r²SCAN+rVV10 gives BaBiS2F in Aem2 a magnetic moment of 0.00 μB/formula unit.
optPBE-vdW gives Sn3PtNi12 in P4/mmm (remark: another spin order may be lower) a total spin moment of 0.91 μB/formula unit.
hybrid DFT (HSE06) predicts that TiV4MoO9 in P321 has a magnetic moment of 4.00 μB per formula unit.
r²SCAN+rVV10 predicts that Nb2NS2 in P-3m1 has a total magnetic moment per formula unit of 0.00 μB.
r²SCAN+U predicts that MgCr7(SO4)12 in P1 has a net moment per formula unit of 20.00 μB.
DFT (r2SCAN) gives Na2Nb4O5Cl2 in I4/mmm a total spin moment of 0.00 μB/formula unit.
DFT (r2SCAN) predicts that NaAu4Zn4 in P4/mbm has a total magnetic moment per formula unit of 0.00 μB.
r²SCANh predicts that K2Sn(CO3)2 in R-3m has a total magnetic moment of 0.00 μB per formula unit.
DFT (PBEsol) predicts that B2 TiCu has a total spin moment of 0.86 μB/formula unit.
r²SCANh predicts that Ba2GdInSe5 in Cmc21 (remark: in its own antiferromagnetic order) has a net moment per formula unit of 0.00 μB.
DFT (PBEsol) predicts that NiCu in C2/m has a total spin moment per formula unit of 0.27 μB.
r²SCAN+U predicts that CoFe7Mo12O48 in P1 (remark: the magnetic order is undecided) has a total magnetic moment per formula unit of 5.00 μB.
DFT (r2SCAN) predicts that EuNb2O6 in Pnma has a magnetic moment of 0.00 μB/formula unit.
r²SCAN+rVV10 predicts that TiSiPo in P4/nmm has a net moment of 0.00 μB/formula unit.
DFT (PBE) gives Ce2ScCo6 in P-3m1 a total magnetic moment of 2.47 μB per formula unit.
r²SCAN+SOC predicts that VO in P-62m (remark: doubtful: the run may have ended in a false, metastable or unconverged electronic or spin state; other calculations of this phase find no net moment) has a magnetic moment of 1.03 μB/formula unit.